Task: estimate the DFT (r2SCAN) result for intermetallic Ti2V3Ru (P63/mmc, No. 194).
Answer: average Bader volume per Ti atom 11.4 Å^3, average Bader volume per V atom 14.3 Å^3 and average Bader volume per Ru atom 23.0 Å^3

Task: estimate the r2SCAN+rVV10 result for ZnSi7As2 (I-4m2, No. 119).
Answer: cell volume per atom 20.5 Å^3/atom

Q: What does DFT (r2SCAN) give for molybdenum diarsenide(20-1) surface (C2/m, No. 12) (outermost layer As, subsurface As and Mo)?
A: The scalar surface stress ½ Tr f (positive if tensile) is 2.4 N/m.

Task: estimate the DFT (r2SCAN) result for intermetallic Y2ScAu (Imm2, No. 44).
Answer: bare conduction-electron plasma energy E_p 3.25 eV, minimum Drude plasma frequency over polarization directions 2.84 eV, lowest plasmon excitation energy 12.36 eV, plasmonic figure of merit −ε′/ε″ at 633 nm 0.15, total solar absorptance of an opaque surface 43 % and luminous transmittance of a 10 nm thick film 32 %

Q: What does MS1 give for Sn5SSe3Te (R3m, No. 160)?
A: The cell volume per atom is 27.7 Å^3/atom.

Q: What does PET-OMAD-S (machine-learned potential) give for intermetallic W6Mo(110) surface (C2/m, No. 12) (thickness t = 8.7 Å)?
A: The surface formation energy is 3.69 J/m².

Q: What does DFT (r2SCAN) give for GaTiSbO6 (P42nm, No. 102) (remark: signs depend on the cell's orientation)?
A: The piezoelectric charge coefficient d15 is -1.9 pC/N, the piezoelectric charge coefficient d31 is -1.0 pC/N and the piezoelectric charge coefficient d33 is 0.8 pC/N.

Task: estimate the r2SCAN+rVV10 result for Li3PaNp2Te6 (C2/m).
Answer: density of electronic states at ε_F 0.46 per eV per atom

Task: estimate the DFT (LDA) result for tetragonal barium titanate (P4mm, No. 99) (ε = +2.4% along [110], all other strain components zero).
Answer: calculated band gap E_g 1.77 eV
Measurements on BaTiO3 (P4mm) find a band gap of 3.2 eV (undoped).

Task: estimate the DFT (r2SCAN) result for intermetallic Hf2V3Mn (R-3m, No. 166).
Answer: Drude plasma energy ħΩ_p 2.99 eV, RMS Fermi velocity 2.51 ×10⁵ m/s, bulk resistivity × electron mean free path 16.1 ×10⁻¹⁶ Ω m², plasma frequency along the direction where it is lowest 2.93 eV, maximum plasma frequency 3.02 eV and ρλ product along the best axis 15.9 ×10⁻¹⁶ Ω m²

Task: estimate the hybrid DFT (HSE06) result for the manganese carbide Mn2C (P63/mmc, No. 194).
Answer: cell volume per atom 8.4 Å^3/atom

Q: What does DFT (r2SCAN) give for the magnesium nickel phosphide MgNi2P (Cmcm, No. 63)?
A: The average Bader volume per Mg atom is 5.6 Å^3, the average Bader volume per Ni atom is 14.7 Å^3 and the average Bader volume per P atom is 16.2 Å^3.

Task: estimate the r2SCAN+rVV10 result for Fm-3m ThSe(100) on I-43d Cu15Si4(100).
Answer: W_sep 1.94 J/m², shortest distance across the interface 2.39 angstrom and interfacial contact potential -2.09 eV

Task: estimate the r2SCAN+rVV10 result for CaB2C2 (I4/mcm, No. 140).
Answer: calculated band gap E_g 0.64 eV

Q: What does r2SCAN+rVV10 give for Y6Sn2SbTe3 (C2/m, No. 12)?
A: The real part of the dielectric constant at a wavelength of 633 nm is 6.5 and the ε_2 at 633 nm is 11.

Q: What does DFT (r2SCAN) give for the ytterbium palladium antimonide YbPdSb (Pnma, No. 62)?
A: The stiffness matrix element C11 is 119 GPa, the stiffness matrix element C12 is 45.1 GPa, the stiffness matrix element C13 is 53.5 GPa, the stiffness matrix element C22 is 156 GPa, the stiffness matrix element C23 is 89.6 GPa and the stiffness matrix element C33 is 150 GPa.

Q: What does DFT (r2SCAN) give for Pd5BiAs (R-3) (no spin)?
A: The heat of formation is -0.17 eV/atom.

Q: What does DFT (r2SCAN) give for HfZr (C2/m)?
A: The occupation n_5d per Hf atom is 3.0, the barycentre of the filled part of the Hf 5d band referenced to the Fermi energy is -1.67 eV, the occupation n_4d per Zr atom is 3.1 and the barycentre of the filled part of the Zr 4d band referenced to the Fermi energy is -1.66 eV.

Q: What does DFT (r2SCAN) give for a dilute In impurity in intermetallic SrCo2Al9 (P6/mmm, No. 191) (remark: it replaces Al)?
A: The heat of solution ΔH_sol at the solubility limit is 0.36 eV and the volume change of the host lattice is 4.9 Å³ per solute atom.

Q: What does DFT (r2SCAN) give for the gadolinium zirconium oxide Gd2ZrO5 (Cmcm, No. 63)?
A: The direction-averaged coefficient of linear thermal expansion (CLTE) at room temperature is 4.3 10⁻⁶/K, the mean α_L (300–1000 K) is 5.3 10⁻⁶/K, the α_L (full QHA, 300 K) is 4.4 10⁻⁶/K, the thermodynamic Gruneisen parameter (300 K) is 0.88, the thermal pressure slope α_V·K_T at room temperature is 1.8 MPa/K and the zero-point volume expansion is 0.51 % of volume.

Q: What does r2SCAN+rVV10 give for indium sulfide (R3m, No. 160)?
A: The heat of formation is -0.75 eV/atom.
Measurements on In2S3 (I41/amd) find a formation enthalpy of -85 kcal/mol (298 K).

Q: What does DFT-PBEsol give for the magnesium tin mercury sulfide MgSnHg2S4 (Cm, No. 8)?
A: The lowest zone-center optical phonon frequency (negative if imaginary) is 33.59 cm⁻¹.

Q: What does r2SCAN+rVV10 give for the gallium aluminum antimonide Ga3AlSb4 (P-43m, No. 215) (for T = 600 K)?
A: The phonon frequency at which cumulative κ_lat reaches 50% of the total is 37 cm⁻¹ and the phonon frequency at which cumulative κ_lat reaches 90% of the total is 72 cm⁻¹.

Q: What does DFT (r2SCAN) give for La2Pd2GeBi (P-6m2)?
A: The reflectance at a wavelength of 450 nm is 39 %, the reflectance at a wavelength of 550 nm is 34 %, the reflectance at a wavelength of 633 nm is 43 % and the reflectance at a wavelength of 650 nm is 46 %.